r2SCAN+U gives Cr(BF4)2 in #15 an effective density of states at the valence band edge at 300 K of 8.4e+20 per cm³ and a spacing between the uppermost valence band and the next one of like spin of 0.00 eV.

r2SCAN shifted to the HSE06 gap gives Mn2ZrSe4 in #91 a theoretical onset energy in excess of the band gap E_g of 0.73 eV, a photon energy at which the direct absorption coefficient reaches 10 μm⁻¹ of 2.04 eV, an absorption coefficient at 589 nm from direct transitions of 9.9 per μm and an ideal PCE at 0.5 μm absorber thickness (direct transitions only) of 18.6 %.

r2SCAN+SOC gives SmMgIn in #189 (remark: The undoped crystal's own electrons and holes change the coefficient by 10 μV/K or more up to 10²⁰ per cm³ at 300 K, up to 10²¹ at 600 K and up to 10²¹ at 900 K, and the second set's often at heavier doping and lower temperature too. Those values, of which some even have their sign reversed, hang on the overlap, and on giving electrons and holes the same relaxation time. r2SCAN can close a real gap. In the DFT code and without spin-orbit coupling, HSE06 gives these bands no gap) an intrinsic Seebeck coefficient at 300 K with DOS scattering of 12 uV/K, an intrinsic Seebeck coefficient at 600 K with DOS scattering of 15 uV/K and an intrinsic Seebeck coefficient at 900 K with DOS scattering of 12 uV/K.

DFT (r2SCAN) predicts that TbTmO2(OH)2 in #6 has an enthalpy of formation of -2.91 eV atom⁻¹.

DFT (r2SCAN) gives LaPdAl3 in I-4m2 a reflectance at a wavelength of 450 nm of 56 %, a reflectance at a wavelength of 550 nm of 49 %, a reflectance at a wavelength of 633 nm of 49 % and a reflectance at a wavelength of 650 nm of 49 %.

r2SCAN with HSE06 band edges predicts that the Rb_i defect in RbZr2(PO4)3 in #167 (Δμ at the growth limit of lowest defect ΔH_f) (remark: further charges may be stable) has a formation energy in the +1 charge state with the Fermi level at the valence band maximum of -2.42 eV.

r2SCAN+rVV10 gives BiMnSe2I in #12 (T/K = 300) a lattice thermal conductivity of 0.99 W m⁻¹ K⁻¹, a lattice thermal conductivity κ_pure of isotopically pure material of 0.99 W m⁻¹ K⁻¹, a phonon thermal conductivity κ_ph in grains of size 100 nm of 0.81 W m⁻¹ K⁻¹, a lattice heat diffusivity of 0.67 mm²/s, an isochoric volumetric heat capacity of 1.47 MJ/(m³ K) and an anharmonic phonon linewidth as a percentage of phonon frequency (weighted by heat capacity) of 4.0.

DFT (r2SCAN) gives Sc4AgAu3 in R-3m a hyperbolic bandwidth of 0.00 eV and a mean imaginary part of the interband dielectric function from 800 to 2500 nm of 23.